Simulation summary

Crystal; Symmetry; Case; Functional; Remark; Result; observed
zinc-blende AlP; F-43m; -; PBEsol; -; static ε_r 11; static permittivity = 9.8 (300 K)
Mg3HgTe4; P-43m; Li on Hg's site; r2SCAN+rVV10 with HSE06 band edges; further charges may be stable; spectral width of the emission at T = 300 K (e⁻ capture, initial q = 0) 0.39 eV; -
KCrF3; C2/m; -; r2SCAN+U; -; magnetic moment 0.0 μB per atom; -
In1 Pd12 Zr3; P4/mmm; -; r2SCAN; -; "modulus of rigidity 81.2 GPa; Young's modulus 211 GPa; Poisson ratio 0.30; D_calc 10.8 g/cm^3; bulk modulus (K) 178 GPa; universal elastic anisotropy (A_U) 0.25"; -
Cd3 Ge1 O5; P21; carriers: electrons; HSE06; -; "m_e* (HSE06, lightest direction) 0.24 m₀; largest principal electron effective mass (HSE06) 0.25 m₀; HSE06 electron DOS mass 0.24 m₀; assured electron density-of-states effective mass (HSE06) 0.24 m₀; N_v*K* (electrons, HSE06) 1; assured Fermi surface complexity factor for electrons from HSE06 1"; -
InAlAsSb; Pmn21; (100) surface, 19.5 Å film; LDA; -; surface ionisation energy 5.0 eV; -
Mg1 Pd2; Pnma; -; r2SCAN; -; "reflectivity (450 nm) 55 %; reflectivity (550 nm) 61 %; reflectivity (633 nm) 64 %; reflectivity (650 nm) 64 %"; -
F6 Mo1 Sr1; P312; -; r2SCAN+U; -; atomic volume 17 Å³ per atom; -
Pt1 S4 Sn1; P-3m1; -; PBEsol on HSE06 bands+SOC; -; "electron mobility (directional average, 300 K) 101.8 cm²/Vs; electron mobility in the ab plane at 300 K 119.0 cm²/Vs; μ_e,∥c (300 K) 67.44 cm²/Vs; electron mobility along the stress direction at 300 K 119.0 cm²/Vs; mean electron mobility transverse to the applied stress at 300 K 93.22 cm²/Vs; direction-averaged hole drift mobility at 300 K 14.70 cm²/Vs"; -
Cu3PSe4; Pmn21; holes; r2SCAN+SOC; The undoped crystal's own electrons and holes change the coefficient by 10 μV/K or more up to 10¹⁹ per cm³ at 600 K and up to 10²⁰ at 900 K, and the second set's often at heavier doping and lower temperature too. Those values, of which some even have their sign reversed, hang on the gap, and on giving electrons and holes the same relaxation time. r2SCAN usually makes a gap too narrow. HSE06 gives these bands a gap of 1.02 eV; highest power factor normalised by the relaxation time at 300 K with a Seebeck coefficient of magnitude no less than 100 microvolts per K 6.0 ×10¹⁰ W/(m K² s); -
Cs2 H12 N6 Sn1; P-3; -; r2SCAN+rVV10; -; "electron effective mass in the ab plane 0.37 m₀; m_e*[001] 0.40 m₀"; -
Al1 Ce3 Mn1 S7; P63; -; r2SCAN shifted to the HSE06 gap; -; "long-wavelength limit of the optical refractive index n_∞ 2.35; electronic dielectric constant 5.50; refractive index at 589 nm 2.44; long-wavelength refractive-index anisotropy 0.015; Δn(589 nm) 0.017; Abbe coefficient 19"; -
Li3 O8 Ti1 V3; C2/m; -; r2SCAN+U shifted to the HSE06 gap; -; "long-wavelength limit of the optical refractive index n_∞ 2.11; electronic dielectric constant 4.43; refractive index at 589 nm 2.21; long-wavelength refractive-index anisotropy 0.361; Δn(589 nm) 0.499; direct absorption onset at α = 1 μm⁻¹ 2.85 eV"; -
chalcopyrite BeSiAs2; -; -; r2SCAN+rVV10; -; heat of formation -0.3 eV per atom; -
Fe3 Ge2 Si1 Ti3; P-62m; -; r2SCAN+SOC; -; m_orb(Ti) for M ∥ [120] 0.000 Bohr magnetons; -
Cu1 S1 Sc1 Se2 Sr1; Cmcm; Vac_Sc, optimal growth conditions for forming the defect; r2SCAN with HSE06 band edges; -; formation energy at the VBM for charge state -3 3.54 eV; -
Fe1 Hf3 Rh2; P4/mmm; ε_biax = +2.4% in the (001) plane; AM05; -; "density of electronic states g(E) within roughly 0.2 eV on either side of the Fermi level 0.731 states/eV per atom; electron spin polarization in an energy window around E_F 21.83 %; highest spin moment of any atom 0.929 Bohr magnetons"; -
NaCuAl2Te4; I-4; -; r2SCAN+rVV10; -; "modulus of rigidity 13 GPa; Young's modulus 35 GPa"; -
B15 Ba1 K7 O30 Y2; R32; -; r2SCAN+SOC; -; "valence-band spin splitting Δ_v 0.00 meV; SOC-induced conduction-band spin splitting 0.00 meV"; -
Br2 Cl4 S1 Tl2; I4/mmm; lattice fixed to that of Cs2SCl4Br2; DD-RSH-CAM; -; calculated E_gap 3.6 eV; -
I23 Bi12SiO20(110) on Fd-3m Si(111); -; -; r2SCAN+rVV10 with HSE06 band edges; -; valence band offset (Bi12SiO20 relative to Si) -1.81 eV; -
AgGaSeTe; I212121; -; r2SCAN; -; "lowest optical-branch frequency at the BZ center (negative for an imaginary mode) 22.63 cm-1; mean κ_lat (T = 300 K) 0.880 W m-1 K-1; Tr(κ_L)/3 at 300 K with zero isotopic mass variance 0.885 W m-1 K-1"; -
Ba1 N2 Ti1; P4/nmm; -; LDA; doubtful; hole conductivity effective mass (directional harmonic mean) 0.721 m₀; -
H6 Pb2 Zn1; P21/c; -; rVV10; without LO-TO splitting; highest-frequency Γ mode without LO–TO splitting 1705 cm-1; -